First-principles data

Calculations on ZnHgSeTe [Pmm2, No. 25] with PET-OMat-S+D3(BJ) (machine-learned potential) yield a unit cell volume of 114.7 Å³ and a number of formula units Z of 1.
Calculations on ZrNCl (zirconium chloronitride) [R-3m, No. 166] with PBE+D3(BJ) yield a unit cell volume (hexagonal axes) of 309.2 Å³, a number of formula units Z of 6 and a volume per atom of 17.18 Å³.
With r2SCAN+U, we obtain for BiGa2CrO6 [C2/c] a unit cell volume (40 atoms) of 498.0 Å³ and a volume per atom of 12.45 Å³.
With r²SCAN, we obtain for SrCo12B6 [R-3m] a unit cell volume (hexagonal axes) of 571.1 Å³ and a number of atoms in the cell of 57.
Calculations on InSbP$_{4}$O$_{14}$ [Pna2$_{1}$, No. 33] with r²SCAN yield a unit cell volume of 1028 Å³ and a number of atoms in the cell of 80.
Calculations on ζ′-SnAu$_{5}$ with PBE yield a unit cell volume (hexagonal axes) of 337.2 Å³ and a number of formula units Z of 3.
Calculations on CaHgBi [F-43m] with r²SCAN yield a unit cell volume of 377.7 Å³, a number of formula units Z of 4 and a volume per atom of 31.48 Å³.
Calculations on Lu2RuO6 [P-1] with HSE06 yield a unit cell volume of 222.1 Å³ and a number of atoms in the cell of 18.
With HSE06, we obtain for iron iridium palladium germanide (Fe$_{4}$IrPdGe$_{2}$) [P-4m2, No. 115] (remark: doubtful: it relaxed to a cell whose proportions differ from the given one's by over 8%) a unit cell volume of 106.2 Å³ and a number of formula units Z of 1.
With r2SCAN+rVV10, we obtain for Ca3PdO4 [Immm] a unit cell volume of 209.8 Å³ and a number of atoms in the cell of 16.
Calculations on AgSrAsO$_{4}$ [Cmcm, No. 63] with vdW-DF-cx yield a unit cell volume (Z = 4) of 427.6 Å³.
With PET-OMAD-S (machine-learned potential), we obtain for RuPS [P21/c] a unit cell volume of 176.3 Å³, a number of atoms in the cell of 12 and a volume per atom of 14.69 Å³.
Calculations on scandium gallium oxide (ScGaO$_{3}$) [Cm, No. 8] with PBE yield a unit cell volume (Z = 4) of 233.2 Å³.
With r²SCAN, we obtain for the Sc-In compound Sc$_{2}$In$_{3}$ [P4/m, No. 83] a unit cell volume of 225.9 Å³, a number of formula units Z of 2 and a volume per atom of 22.59 Å³.
Calculations on Ti6Ga2O [P-3m1] with PBEsol yield a unit cell volume of 128.9 Å³ and a number of formula units Z of 1.
With PBE, we obtain for K$_{2}$WO$_{4}$ (potassium wolframate) [Fd-3m, No. 227] a unit cell volume (Z = 8) of 1024 Å³.
With r²SCAN, we obtain for Lu$_{3}$O$_{2}$F$_{5}$ [Pnma, No. 62] a unit cell volume (Z = 4) of 490.0 Å³.
With r2SCAN+rVV10, we obtain for HgCu$_{2}$SiTe$_{3}$Se [Cm, No. 8] a unit cell volume (Z = 2) of 418.6 Å³ and a volume per atom of 26.16 Å³.
With r²SCAN, we obtain for neptunium silicide (NpSi$_{3}$) [P4/mmm, No. 123] a unit cell volume (4 atoms) of 65.65 Å³ and a volume per atom of 16.41 Å³.
With r²SCAN, we obtain for ThCs$_{2}$I$_{3}$Cl$_{3}$ [R3, No. 146] a unit cell volume (hexagonal axes) of 1226 Å³ and a number of formula units Z of 3.
With PBEsol, we obtain for calcium scandium selenide (Ca$_{2}$ScSe$_{3}$) [C2/m, No. 12] a unit cell volume (Z = 2) of 275.1 Å³.
Calculations on the Mn-Tl-Sn compound MnTlSn [I4mm, No. 107] with HSE06 (remark: doubtful: it relaxed to a cell whose proportions differ from the given one's by over 8%) yield a unit cell volume of 148.1 Å³ and a number of atoms in the cell of 6.
With PBE, we obtain for Y$_{2}$O$_{3}$ (yttrium(III) oxide) [Pbcn, No. 60] a unit cell volume (Z = 4) of 286.1 Å³.
With PET-MAD-S 1.6 (machine-learned potential), we obtain for HfPd2 [Fmmm] a unit cell volume (12 atoms) of 201.1 Å³.